Computed values

Task: estimate the r²SCAN result for Ni2PdSe4 [P-1].
Answer: magnetization M 0.0 μ_B/atom

Q: What does PBEsol+U give for Eu2O2Se [P-3m1] (-3% uniaxial strain along [11-20])?
A: The magnetization M is 2.4 μ_B/atom.